First-principles data

When Hf₄AgZnN₂ (P6̄m2) is calculated with hybrid DFT (HSE06), the unit cell volume (Z = 1) is 127.9 Å³ and the volume per atom is 15.99 Å³.

When NiGeTe (R3̄m) is calculated with r2SCAN+rVV10, the conventional cell volume (hexagonal axes, 18 atoms) is 342.4 Å³.

We ran DFT (r2SCAN) on Ge₃Sn₈C (P3m1) and found that its cell volume is 346.1 Å³ and its number of atoms in the cell is 12.

When cubic perovskite YAlO3 (Pm-3m) is calculated with DFT (r2SCAN), the conventional cell volume (5 atoms) is 49.86 Å³.